crystal	space group	functional	result
Pt8Al2Ge	C2/m	r²SCAN	density of states at the Fermi level with spin-orbit coupling 0.37 per eV per atom
SrIrCu2	R3m	r²SCAN	density of states at the Fermi level with spin-orbit coupling 0.53 per eV per atom
cubic CrTeS	F-43m	r²SCAN	density of states at the Fermi level with spin-orbit coupling 0.51 per eV per atom
trigonal PdIrSbO6	P-31c	r²SCAN	density of states at the Fermi level with spin-orbit coupling 0.28 per eV per atom
Nb2Fe3Ir	P63/mmc	r²SCAN	density of states at the Fermi level with spin-orbit coupling 0.89 per eV per atom; atomization energy per atom with SOC 5.70 eV per atom
monoclinic Ca3PtAl3	C2/m	r²SCAN	density of states at the Fermi level with spin-orbit coupling 0.56 per eV per atom; atomization energy per atom with SOC 3.74 eV per atom
Hf2MoFe3	R-3m	r²SCAN	density of states at the Fermi level with spin-orbit coupling 0.69 per eV per atom
rhombohedral Ba7Ir12B12	R-3m	r²SCAN	density of states at the Fermi level with spin-orbit coupling 0.26 per eV per atom